DFT results

| crystal | space group | method | remark | result |
|---|---|---|---|---|
| Li2CrOCl5 | Cm, no. 8 | r2SCAN meta-GGA | - | cell volume V (18 atoms) 402.1 Å³ |
| Sn2Ge9Pb | P3m1 | N12 | - | unit cell volume (Z = 1) 316.5 Å³ |
| CaPtAs | P-6m2, no. 187 | PET-MAD-S 1.6 (machine-learned potential) | - | volume of the conventional unit cell 64.41 Å³; number of formula units Z 1; volume per atom 21.47 Å³ |
| Ba2SrTa2O8 | R-3m, no. 166 | HSE06 hybrid DFT | - | unit cell volume (hexagonal axes, Z = 3) 670.0 Å³ |
| AgCu4Mg3Zn | Fmm2, no. 42 | PET-MAD-S 1.6 (machine-learned potential) | - | unit-cell volume (Z = 4) 531.5 Å³; volume per atom 14.76 Å³ |
| lanthanum orthochromite | Pm-3m, no. 221 | DFT (PBEsol) | not the ground state | cell volume V 56.88 Å³; number of atoms in the cell 5 |
| Sc4VN5 | R-3m, no. 166 | DFT (PBEsol) | - | unit cell volume (hexagonal axes, Z = 3) 315.2 Å³ |
| LaCu2O4 | I41/a | r2SCAN meta-GGA | - | unit-cell volume 336.3 Å³; number of formula units Z 4 |
| C12H17ClN2OS | P-1, no. 2 | r²SCAN+rVV10 | - | cell volume 627.6 Å³; number of atoms in the cell 68; volume per atom 9.230 Å³ |
| In2Al3P5 | R3m, no. 160 | GFN1-xTB (tight binding) | - | unit-cell volume (hexagonal axes) 701.2 Å³; number of formula units Z 3 |
| Pt3Ge | C2/m, no. 12 | DFT (PBEsol) | - | unit cell volume (16 atoms) 240.2 Å³ |
| ordered Zr0.5Ti0.5N | P-6m2, no. 187 | PET-OMat-S (machine-learned potential) | - | unit cell volume (4 atoms) 43.64 Å³; volume per atom 10.91 Å³ |